Computed values

[r²SCAN] Ir10NbV (C2/m, monoclinic): unit cell volume = 343.6 Å³, number of atoms in the cell = 24
[TM] ClO3Tl (R3m, rhombohedral): unit cell volume (hexagonal axes) = 242.4 Å³, number of atoms in the cell = 15
[r²SCAN] magnesium orthogermanate (Imma, orthorhombic): unit cell volume (56 atoms) = 573.4 Å³
[SCAN+rVV10] GaInLi2Te4 (I-4, tetragonal): unit cell volume (16 atoms) = 496.8 Å³
[MS-PBEl] CaMgN2Rh2 (Fmmm, orthorhombic): unit cell volume = 707.3 Å³, number of formula units Z = 8, volume per atom = 14.74 Å³
[MACE-MPA-0+D3(BJ) (machine-learned potential)] BeGeLi2Se4 (I-4, tetragonal): unit cell volume (Z = 2) = 334.7 Å³
[revPBE] CoPt (Pm-3m, cubic): unit cell volume = 27.92 Å³, number of atoms in the cell = 2
[GFN1-xTB (tight binding)] SiSn (P63mc): unit cell volume = 110.1 Å³, number of formula units Z = 2
[non-SCC DFTB (tight binding)] α-cristobalite SiO2 (P41212): unit cell volume (12 atoms) = 162.3 Å³, volume per atom = 13.53 Å³
[r²SCAN+rVV10] Sn5Sr19Te24 (Pm, monoclinic): unit cell volume (Z = 1) = 1744 Å³, volume per atom = 36.33 Å³
[r²SCAN+rVV10] Pb5Po2S3 (R-3m, rhombohedral): unit cell volume (hexagonal axes, 30 atoms) = 907.8 Å³
[HSE06] chalcopyrite copper aluminium disulphide (I-42d, tetragonal): unit cell volume (Z = 4) = 298.9 Å³, volume per atom = 18.68 Å³